DFT (r2SCAN) predicts that CaLaO(BO3) (No. 62) has a mean on site force constant (Ca) of 122 N/m, a mean on site force constant (La) of 233 N/m, a mean on site force constant (B) of 577 N/m and a mean on site force constant (O) of 245 N/m.

DFT (r2SCAN) predicts that CsRb3P2O7 (No. 12) has an energy above hull of 13 meV/atom, a cohesive energy of 4.67 eV/atom and a density of 3.93 g/cm³.